First-principles data

Formula & Space group & System & experiment & Method & Remark & Result \\
\hline
TaV$_2$Al & P4/mmm & - & - & DFT-r2SCAN & - & logarithmic volume derivative of the magnetic moment 1.62; bulk modulus −V(∂P/∂V) 144 GPa \\
rock-salt titanium carbide & Fm$\bar{3}$m & - & resistivity 50 μΩ cm (293 K, density 4.5 g/cm3) & phonons alone in r²SCAN, at 300 K & - & r2SCAN electron mean free path at 300 K, including any spin-orbit correction 23.2 nm; ρ$_{ph}$(300 K) 11.70 μΩ-cm \\
Tl$_3$LaY$_2$Se$_6$ & C2/m & - & - & r²SCAN+rVV10 & - & main component V$_{zz}$ of the EFG tensor at La 4.08 ×10²¹ V/m²; asymmetry parameter of the electric field gradient at La 0.28; magnitude of the La quadrupole coupling constant 20.3 MHz; highest zero-field quadrupole resonance frequency of the La nuclei 4.32 MHz; main component V$_{zz}$ of the EFG tensor at Y 0.76 ×10²¹ V/m²; asymmetry parameter of the electric field gradient at Y 0.38 \\
amorphous Sb18Ge14Te51Se17 & - & - & - & r²SCAN+rVV10 & a learned potential made the glass; its conductivities tend to be high & κ$_{min}$ (Cahill-Pohl, 300 K) 0.24 W/mK; Cahill-Pohl minimum thermal conductivity at high temperature 0.24 W/mK; longitudinal acoustic velocity 2.21 km/s; transverse sound velocity v$_t$ 1.19 km/s \\
ZrFe$_3$ & R$\bar{3}$m & - & - & r²SCAN + SOC & - & spin magnetization μ₀M 1.22 T \\
MoPd$_6$Cu & P4/mmm & - & - & DFT-r2SCAN & - & main component V$_{zz}$ of the EFG tensor at Mo 1.67 ×10²¹ V/m²; asymmetry parameter of the electric field gradient at Mo 0.00; magnitude of the Mo quadrupole coupling constant 0.891 MHz; highest zero-field quadrupole resonance frequency of the Mo nuclei 0.267 MHz; main component V$_{zz}$ of the EFG tensor at Cu 1.21 ×10²¹ V/m²; asymmetry parameter of the electric field gradient at Cu 0.00 \\
BaZn$_2$(PO$_4$)$_2$ & P2$_1$/c & N on the O site, Wyckoff position 4e (0.23, 0.08, 0.8), at the chemical potential limit most favorable to the defect & - & r²SCAN with HSE06 band edges & - & defect formation enthalpy with the Fermi energy at midgap 2.30 eV \\
amorphous 49.4TiO$_2$-12.4La$_2$O$_3$-22.5SiO$_2$-15.7HfO$_2$ (mol%) & - & - & - & r²SCAN+rVV10 & a learned potential made the glass & ρ 4.98 g/cm^3 \\
Ca$_3$Bi$_2$Sb & P6$_3$/mcm & - & - & r²SCAN+rVV10 & - & mean atoms-in-molecules (AIM) basin volume for Ca 16.0 Å³; mean atoms-in-molecules (AIM) basin volume for Bi 51.5 Å³; mean atoms-in-molecules (AIM) basin volume for Sb 49.9 Å³ \\
Gd$_3$Tl$_5$ & Cmcm & - & - & DFT-r2SCAN & - & density of states at the Fermi level 0.53 per eV per atom \\
Li2TlAsO4 & I-42m & - & - & RPA@r²SCAN & - & E$_f$ -1.75 eV/atom \\
SrNd$_2$O$_4$ & Fd$\bar{3}$m & - & - & DFT-r2SCAN & - & modulus of rigidity 37 GPa; E 100 GPa \\
film of ScSi on N-terminated diamond(100) & - & - & - & r²SCAN with HSE06 band edges & this method failed its lab check & φ$_{Bn}$ 3.19 eV; φ$_{Bp}$ 2.10 eV \\
Hf2S & P63/mmc & neutral Hf vacancy, Hf-rich & - & DFT-r2SCAN & - & defect formation energy (no ionic relaxation) 2.93 eV \\
tetragonal Ruddlesden–Popper Ca$_3$Mn$_2$O$_7$ & - & - & - & r²SCAN+U shifted to the HSE06 gap & - & n(E ⊥ c) at 589 nm 2.47; refractive index along the c axis at 589 nm 2.46 \\
wurtzite-stannite Cu$_2$HgGeS$_4$ & Pmn2$_1$ & N interstitial & - & r²SCAN, against HSE06's band edges & - & donor CTL below the CB minimum 0.75 eV; acceptor ionisation energy (E$_A$ − E$_V$) 1.12 eV; depth of the deepest CTL from the closest band edge 0.44 eV \\